Computed values

* CdSnRb2I6 [P4/m, No. 83]: PBE unit cell volume 446.0 Å³, number of atoms in the cell 10
* BiSb2Te4 [R-3m, No. 166]: r2SCAN+rVV10 cell volume V (hexagonal axes) 690.3 Å³, number of atoms in the cell 21
* Zn4SSe2Te [R3m, No. 160]: PET-OMat-S (machine-learned potential) unit-cell volume (hexagonal axes) 580.3 Å³, number of formula units Z 3
* SnBa3Ge3Se [C2/m, No. 12]: r2SCAN unit cell volume (Z = 4) 1044 Å³